DFT results

* Fr₂TlZrOF₅ (I4mm): DFT-r2SCAN distance to the convex hull 16 meV per atom, mass density 6.48 g cm⁻³, formation energy with SOC -3.103 eV/atom
* Rb2KU2O7 (Cmcm): r2SCAN+U distance to the convex hull 27 meV per atom, mass density 6.24 g cm⁻³
* LiOH·H₂O (C2/m): r2SCAN+rVV10 distance to the convex hull 0.0 meV per atom, cohesion energy 3.78 eV/atom, mass density 1.59 g cm⁻³ [experimental value: density = 1510 kg/m³ (monoclinic, 298 K)]
* Co₂MnO₆ (cobalt manganese oxide) (Cmce): r2SCAN+U+rVV10 distance to the convex hull 168 meV per atom, mass density 4.85 g cm⁻³